Calculated properties

ZrZn<sub>12</sub> [I4/mmm, tetragonal]; DFT-r2SCAN; D(E<sub>F</sub>): 0.27 per eV per atom
AgAuZn3 [Pnma]; DFT-r2SCAN; D(E<sub>F</sub>): 0.24 per eV per atom